With r2SCAN+rVV10, we obtain for As3OSr3Ta (space group Pnma, #62) a tantalum electric field gradient (Vzz) of 10.8 ×10²¹ V/m², a η of the EFG at Ta of 0.86, an absolute value of the nuclear quadrupole coupling constant of tantalum of 831 MHz, a highest Ta NQR frequency of 164 MHz, an oxygen electric field gradient (Vzz) of 0.26 ×10²¹ V/m² and a η of the EFG at O of 0.56.

With r2SCAN+rVV10, we obtain for Br4Cl2Ga2Hf (space group C2/m, #12) a closest Hf–Cl contact distance of 2.42 Å, a closest Hf–Br contact distance of 2.62 Å and a closest Ga–Br contact distance of 2.95 Å.

With r2SCAN+rVV10, we obtain for AuBaCd2Zn (space group I4mm, #107) a formation energy of -0.41 eV per atom.

With r2SCAN+rVV10, we obtain for C17H13BrClNO (space group P-1, #2) an electron effective mass at 4° from the a axis of 2.5 mₑ, an electron effective mass along an axis tilted 23 degrees from [111] of 8.8 mₑ and an electron effective mass along an axis tilted 4 degrees from [01−1] of 44 mₑ.